Calculated properties

When an iron-on-titanium substitution (15-fold site) in orthorhombic Ti3SnN (space group Cmcm) (1 in 18) is calculated with HISS, the spin polarization near EF is -6.06 %, the total spin magnetic moment of the cell is 3.192 μB and the highest spin moment of any atom is 3.257 μB.
We ran PBEsol on an aluminum-on-cobalt substitution (next to 8 Ga) in tetragonal Co3ZnGa2 (space group P4/mmm) (1 in 12) and found that its spin polarization near EF is 0.92 %, its total spin magnetic moment of the cell is 0.573 μB and its highest spin moment of any atom is 0.354 μB.
We ran r2SCAN+rVV10 on a free-standing 2D crystal of Mn2Ga2Se5 (remark: not the ground state; doubtful) and found that its spin polarization near EF is 72.34 %.